Computed values

compound, symmetry, theory, result
Zn2GaSbO6, R3, HSE, cell volume (hexagonal axes) 312.9 Å³; number of atoms in the cell 30
V2WGe2, P4/mbm, HSEsol, cell volume 138.0 Å³; number of formula units Z 2; volume per atom 13.80 Å³